DFT-r2SCAN gives Os3Rb2O5Cl7 [#15] an energy above the convex hull of 0.0 meV per atom, an atomization energy per atom of 4.14 eV per atom, a DOS(EF) of 0.10 per eV per atom, a bare electronic specific heat coefficient γ of 3.9 mJ/(mol K²), a mass density of 4.93 g/cm3 and a formation enthalpy with spin-orbit coupling of -1.255 eV per atom.
DFT-r2SCAN predicts that IrPdTe3 [#36] has an energy above the convex hull of 42 meV per atom, an atomization energy per atom of 3.92 eV per atom, a DOS(EF) of 0.65 per eV per atom, a bare electronic specific heat coefficient γ of 7.70 mJ/(mol K²), a mass density of 9.65 g/cm3 and a formation enthalpy with spin-orbit coupling of -0.300 eV per atom.
DFT-r2SCAN gives Sr2CaGa2 [P4/mbm] an energy above the convex hull of 67 meV per atom, an atomization energy per atom of 2.64 eV per atom, a DOS(EF) of 0.89 per eV per atom, a bare electronic specific heat coefficient γ of 10.50 mJ/(mol K²) and a mass density of 3.60 g/cm3.
r²SCAN+rVV10 gives CsCuAmS3 [Cmcm] an energy above the convex hull of 0.0 meV per atom, an atomization energy per atom of 4.20 eV per atom, a DOS(EF) of 0.41 per eV per atom, a bare electronic specific heat coefficient γ of 5.76 mJ/(mol K²), a mass density of 5.72 g/cm3 and a formation enthalpy with spin-orbit coupling of -1.440 eV per atom.
DFT-r2SCAN predicts that Al5Pd2Ba [#71] has an energy above the convex hull of 0.0 meV per atom, an atomization energy per atom of 4.16 eV per atom, a DOS(EF) of 0.30 per eV per atom, a bare electronic specific heat coefficient γ of 5.60 mJ/(mol K²) and a mass density of 5.07 g/cm3.
DFT-r2SCAN predicts that GaIr2YB [#63] has an energy above the convex hull of 61 meV per atom, an atomization energy per atom of 6.26 eV per atom, a DOS(EF) of 0.39 per eV per atom, a bare electronic specific heat coefficient γ of 4.55 mJ/(mol K²), a mass density of 11.29 g/cm3 and a formation enthalpy with spin-orbit coupling of -0.771 eV per atom.
DFT-r2SCAN gives LaCo2Zn [R3m] an energy above the convex hull of 62 meV per atom, an atomization energy per atom of 3.83 eV per atom, a DOS(EF) of 0.55 per eV per atom, a bare electronic specific heat coefficient γ of 5.20 mJ/(mol K²) and a mass density of 7.07 g/cm3.
DFT-r2SCAN gives Gd3Ta2N6 [I4/mmm] an energy above the convex hull of 48 meV per atom, an atomization energy per atom of 6.73 eV per atom, a DOS(EF) of 0.12 per eV per atom, a bare electronic specific heat coefficient γ of 3.1 mJ/(mol K²), a mass density of 9.90 g/cm3 and a formation enthalpy with spin-orbit coupling of -1.571 eV per atom.
r²SCAN+U predicts that CrScO4 [#70] has an energy above the convex hull of 60 meV per atom, a DOS(EF) of 0.08 per eV per atom, a bare electronic specific heat coefficient γ of 1.14 mJ/(mol K²) and a mass density of 3.85 g/cm3.
DFT-r2SCAN predicts that SnSc [#141] has an energy above the convex hull of 0.0 meV per atom, an atomization energy per atom of 4.34 eV per atom, a DOS(EF) of 0.27 per eV per atom, a bare electronic specific heat coefficient γ of 1.28 mJ/(mol K²), a mass density of 6.00 g/cm3 and a formation enthalpy with spin-orbit coupling of -0.696 eV per atom.
DFT-r2SCAN predicts that Mn3Dy2Si5 [#128] has an energy above the convex hull of 0.0 meV per atom, a DOS(EF) of 0.40 per eV per atom, a bare electronic specific heat coefficient γ of 9.3 mJ/(mol K²), a mass density of 6.78 g/cm3 and a net magnetisation without the 4f contribution of 1.75 μB per formula unit.
DFT-r2SCAN predicts that Mo6TmSe8 Chevrel phase has an energy above the convex hull of 27 meV per atom, a DOS(EF) of 0.49 per eV per atom, a bare electronic specific heat coefficient γ of 17.4 mJ/(mol K²) and a mass density of 7.47 g/cm3.